DFT results

* Mo$_2$SeS$_3$ (P3m1), (11$\bar{2}$0) slab: band alignment in G0W0 (on r2SCAN's bands) surface electron affinity by G0W0 at the most stable face 4.07 eV